First-principles data

## orthorhombic SiGeO4 in No. 20
r2SCAN results
unit cell volume: 343.9 Å³
number of formula units Z: 4

## CuBiO2 in C2/m
MACE-MPA-0 (machine-learned potential) results
cell volume V (Z = 4): 280.3 Å³